{"compound": "BaIr2In8", "space_group": "C2/m, No. 12", "method": "r2SCAN", "resistivity times mean free path along worst axis [×10⁻¹⁶ Ω m²]": 46.4}
{"compound": "CaFeRh", "space_group": "Imma", "method": "r2SCAN", "resistivity times mean free path along worst axis [×10⁻¹⁶ Ω m²]": 26.6}
{"compound": "Nb12RuAu3", "space_group": "Pmmm, No. 47", "method": "r2SCAN", "resistivity times mean free path along worst axis [×10⁻¹⁶ Ω m²]": 18.2}
{"compound": "Rh2GeSi", "space_group": "Pmn21", "method": "r2SCAN", "resistivity times mean free path along worst axis [×10⁻¹⁶ Ω m²]": 71.7}
{"compound": "Fe4Rh3Pd", "space_group": "P4/mmm, No. 123", "method": "r2SCAN", "resistivity times mean free path along worst axis [×10⁻¹⁶ Ω m²]": 13.8, "spin polarisation of current [%]": 63}
{"compound": "SrMg8Ag4", "space_group": "I4/mmm, No. 139", "method": "r2SCAN", "resistivity times mean free path along worst axis [×10⁻¹⁶ Ω m²]": 14.0}
{"compound": "Ca16Mg12Ga", "space_group": "Cm, No. 8", "method": "r2SCAN", "resistivity times mean free path along worst axis [×10⁻¹⁶ Ω m²]": 37.2}
{"compound": "ScAu3Al", "space_group": "C2/m, No. 12", "method": "r2SCAN", "resistivity times mean free path along worst axis [×10⁻¹⁶ Ω m²]": 41.6}